crystal & symmetry & system & theory & remark & result \\
\hline
Cu₂ZnGeSe₂S₂ & Fmm2 & (111) slab, a half-occupied layer of Zn termination above Se, from the bulk band edges & HSE06 hybrid DFT & - & conduction band minimum below the vacuum level 4.07 eV \\
h-BN & P63/mmc & interstitial H next to interstitial H & HSE06 hybrid DFT & H_i–H_i(+2) is lower with its parts further apart; shallow levels aren't counted & q_max (most positive stable charge) 2 e \\